DFT results

[PBEsol+DMFT] monoclinic Ta₂CrFeRu₂ [No. 12], [100] axis strained uniaxially by +3%: electronic heat capacity coefficient γ = 27.198 mJ/(mol K²)
[r²SCAN+rVV10] tetragonal Ca₂Sn₂AsP [No. 99]: energy above hull = 2 meV/atom, cohesive energy = 3.87 eV/atom, states at Fermi level = 0.23 per eV per atom, unenhanced Sommerfeld coefficient = 3.30 mJ/(mol K²), density = 4.50 g/cm³, formation energy with spin-orbit coupling = -0.874 eV/atom
[r2SCAN] Sr2Pt3Ga5 [Ibam]: energy above hull = 0.0 meV/atom, cohesive energy = 4.34 eV/atom, states at Fermi level = 0.35 per eV per atom, unenhanced Sommerfeld coefficient = 8.2 mJ/(mol K²), density = 9.37 g/cm³, formation energy with spin-orbit coupling = -0.840 eV/atom
[r2SCAN] cubic WSi [No. 198]: energy above hull = 78 meV/atom, cohesive energy = 6.48 eV/atom, states at Fermi level = 0.52 per eV per atom, unenhanced Sommerfeld coefficient = 2.46 mJ/(mol K²), density = 12.26 g/cm³, formation energy with spin-orbit coupling = -0.147 eV/atom